Crystal  Symmetry  Case  Theory  Remark  Result
cubic Cs2SCl6  Fm-3m  -  r2SCAN meta-GGA  -  hole mass (harmonic mean over directions) 2.634 m_e
a-Ge–Te–Se (45 at.% Ge, 39 at.% Te and 16 at.% Se)  -  -  r²SCAN with HSE06's shift  a learned potential made the glass  refractive index at 1550 nm 4.233
weberite-type La3TaO7  Cmcm  -0.5% uniaxial deformation along [100]  r²SCAN+D3(BJ)+SOC  -  volume 14.8 Å³ per atom
orthorhombic Si4C3Ge  Pmm2  under biaxial strain of +2% in the (001) plane  r2SCAN meta-GGA  -  volume 12.6 Å³ per atom